DFT results

With HSE, we obtain for F on O's site next to a vacancy of Hf in HfO2 (Pca21) (remark: F_O–v_Hf(-5) may not be converged; F_O–v_Hf can rearrange into a lower defect) a metastable charge-state transition level (4-/5-) referenced to the VBM of 5.94 eV and a metastable charge-state transition level (4-/5-) under the CBM of 0.15 eV.